SrGa2O4 in Pnma, element: Sr | harmonic phonons in HSE06 (as a correction to r²SCAN's) | ω_upper/ω_lower of the lowest phonon gap (HSE06, 1 if none) 1 | HSE06 zero-point energy 63.0 meV per atom | S_vib (298 K, HSE06) 133.0 J/(mol K) | heat capacity at 298 K in the harmonic approximation (HSE06) 137.2 J/(mol K) | Sr phonon band center from HSE06 175 cm⁻¹ | average Sr force constant calculated with the HSE06 hybrid functional 183 N/m
BeCN2 in I-42d | r²SCAN | constant-volume heat capacity at 50 K 2.8 J/(mol K) | constant-volume heat capacity at 100 K 13.6 J/(mol K) | constant-volume heat capacity at 200 K 37.2 J/(mol K) | constant-volume heat capacity at 298 K 54.0 J/(mol K) | constant-volume heat capacity at 600 K 78.4 J/(mol K) | constant-volume heat capacity at 1000 K 89.2 J/(mol K)